Simulation summary

| crystal | space group | theory | result |
|---|---|---|---|
| NbTi<sub>3</sub>CN<sub>3</sub> | No. 25 | r2SCAN meta-GGA | unit cell volume (8 atoms) 79.82 Å³ |
| Co<sub>2</sub>Ir | No. 12 | PET-OMat-S (machine-learned potential) | unit cell volume (Z = 4) 146.5 Å³ |